La3Y4S8 (C2/m) by r2SCAN -> bulk modulus 78 GPa
Br₆SiTb₄ (Pbam) by r²SCAN+rVV10 -> energy of formation -1.82 eV/atom
AgInPt₂ (P4/mmm) by r2SCAN -> electrons per atom (filled shells, In 5p) 2.1, band centre from the Fermi level (filled shells, In 5p) -4.49 eV
Tm(HCO2)3 (R3m) by HSE06 (remark: 4f levels left out) -> calculated band gap 5.80 eV
GeV₅ (P6̄2m) by r2SCAN -> energy of formation 0.00 eV/atom
lanthanum barium oxide glass (Ba/(La+Ba) = 0.34) by r²SCAN+rVV10 (remark: a learned potential made the glass; this method failed its lab check; its conductivities tend to be low) -> Allen-Feldman thermal conductivity at 300 K 0.607 W/(m K), thermal diffusivity at 300 K 0.328 mm²/s
ordered AlP₀.₆As₀.₄ (R3m), (0001) in-plane biaxial strain of +2.4% by HSE06 -> calculated smallest direct gap 2.739 eV
CdCu₂GeS₂Se₂ (Fmm2), F at the Se position by r²SCAN with HSE06 band edges -> transition level above valence band (+1/-1) 0.80 eV, transition level below conduction band (+1/-1) 0.42 eV